K2Ti4O9 (C2/m) was studied in r2SCAN+U, where its unit-cell volume (Z = 6) equals 1178 Å³ and its volume per atom equals 13.09 Å³.
BaSrAuBi (F-43m) was studied in HSE06, where its unit cell volume (16 atoms) equals 548.8 Å³.
ScGa2AlO6 (R3) was studied in PBE, where its unit cell volume (hexagonal axes) equals 305.2 Å³ and its number of formula units Z equals 3.
V4AgTe8 (F-43m) was studied in r2SCAN, where its unit cell volume (52 atoms) equals 1385 Å³.
Within r2SCAN, TlBi4F13 (I-4) is found to have a cell volume of 537.5 Å³ and a number of formula units Z of 2.
Within PBE, tin dioxide (P3221) is found to have a volume of the conventional unit cell (9 atoms) of 164.3 Å³.
SiGeN2O (P21) was studied in SevenNet-l3i5 (machine-learned potential), where its cell volume V equals 131.4 Å³, its number of formula units Z equals 2 and its volume per atom equals 13.14 Å³.
Within r2SCAN+rVV10, Fe6SnGe (P4/mmm) is found to have a cell volume of 104.0 Å³ and a number of atoms in the cell of 8.
Within PET-MAD-S 1.6 (machine-learned potential), TiTa2W8 (C2/m) is found to have a volume of the unit cell (Z = 2) of 358.3 Å³.
Ruddlesden–Popper Na2Gd2Ti3O10 was studied in r2SCAN+U, where its unit cell volume (Z = 2) equals 410.0 Å³.
Within HSEsol, scandium aluminate (R3m) is found to have a unit cell volume (hexagonal axes) of 152.2 Å³ and a number of formula units Z of 3.
Within r2SCAN+rVV10, rutile MgF2 (P42/mnm) is found to have a volume of the unit cell of 64.50 Å³, a number of atoms in the cell of 6 and a volume per atom of 10.75 Å³.
Within r2SCAN, Sc2HfO2 (Immm) is found to have a unit cell volume (Z = 2) of 135.7 Å³ and a volume per atom of 13.57 Å³.
Within CHGNet 0.3.0 (machine-learned potential), SrPt5 (P6/mmm) is found to have a volume of the unit cell (6 atoms) of 116.1 Å³.
Within AM05, AlB2-type thorium disilicide is found to have a unit cell volume (Z = 1) of 59.43 Å³.
TiHf2NbSi8 (Pmm2) was studied in PW91, where its cell volume V (12 atoms) equals 187.9 Å³.
Within PET-OMat-S+D3(BJ) (machine-learned potential), Mo2S3Se (P3m1) is found to have a unit cell volume of 107.9 Å³ and a number of formula units Z of 1.
Within r2SCAN+SOC, Sr2PtAuIn12 (I4/mmm) is found to have a volume of the conventional unit cell (Z = 2) of 840.5 Å³.
Within PET-OMAD-S (machine-learned potential), In4GaB3N8 (P3m1) is found to have a volume of the unit cell (16 atoms) of 180.5 Å³.
TlVO3 (Pbcm) was studied in PBE+U, where its unit-cell volume (Z = 4) equals 362.4 Å³.
Within PBEsol, Ca2Pd2Cd (Immm) is found to have a unit cell volume of 220.1 Å³, a number of formula units Z of 2 and a volume per atom of 22.01 Å³.
Hf3Ru4Al (Pmmm) was studied in PBEsol, where its cell volume (Z = 1) equals 125.8 Å³.
skutterudite CeFe4P12 was studied in revPBE, where its unit cell volume equals 478.4 Å³, its number of atoms in the cell equals 34 and its volume per atom equals 14.07 Å³.
Within PBEsol, zirconium germanate (C2/m) is found to have a unit cell volume of 310.8 Å³, a number of formula units Z of 4 and a volume per atom of 12.95 Å³.
Within PBE, WMoO6 (P4mm) is found to have a unit cell volume of 115.5 Å³ and a number of atoms in the cell of 8.
WNb2C3 (P-3m1) was studied in PBE, where its unit cell volume (Z = 1) equals 65.93 Å³.
Within PBEsol, LaRh2InPb (I4mm) is found to have a unit cell volume of 222.8 Å³, a number of atoms in the cell of 10 and a volume per atom of 22.28 Å³.
Within PBEsol, Sc2RuCo (P4/mmm) is found to have a cell volume V (Z = 1) of 60.86 Å³.
Y2Ag2Ga (Cmmm) was studied in PBEsol, where its volume of the unit cell equals 214.8 Å³, its number of formula units Z equals 2 and its volume per atom equals 21.48 Å³.
Within SCAN, alpha-NaFeO2-type SrHfN2 is found to have a cell volume (hexagonal axes, Z = 3) of 169.3 Å³.
Within PET-OMAD-S (machine-learned potential), Sn4C3Ge (P-4m2) is found to have a unit cell volume of 148.4 Å³ and a number of atoms in the cell of 8.
W3O8 (Cmmm) was studied in r2SCAN, where its cell volume V (22 atoms) equals 251.5 Å³ and its volume per atom equals 11.43 Å³.